First-principles data

Within PBEsol+DMFT, MgMn2C (R3m) is found to have an electronic heat capacity coefficient γ of 53.60 mJ/(mol K²).

Within PBEsol+DMFT, YRuIr (Imma) is found to have an electronic heat capacity coefficient γ of 9.183 mJ/(mol K²).

cobalt(III) selenide (Co2Se3) (P2<sub>1</sub>/m) was studied in PBEsol+DMFT, where its electronic heat capacity coefficient γ equals 8.560 mJ/(mol K²).

Ta2Co (I4/mcm) (+1% biaxial strain in the (110) plane) was studied in PBEsol+DMFT, where its electronic heat capacity coefficient γ equals 6.264 mJ/(mol K²).

Within PBEsol+DMFT, TiTaMoIr (F-43m) is found to have an electronic heat capacity coefficient γ of 2.516 mJ/(mol K²).

Within PBEsol+DMFT, Sr<sub>2</sub>Ca<sub>2</sub>Ru<sub>4</sub>Si<sub>3</sub>Ge (I4mm) is found to have an electronic heat capacity coefficient γ of 11.58 mJ/(mol K²).

a (001)-oriented HfCrP surface (Pnma) (thickness t = 3.7 Å) was studied in PBEsol+DMFT, where its electronic heat capacity coefficient γ equals 10.848 mJ/(mol K²).

a (110)-oriented TiNbWAl surface (P4mm) (thickness t = 11.5 Å) was studied in PBEsol+DMFT, where its electronic heat capacity coefficient γ equals 6.348 mJ/(mol K²).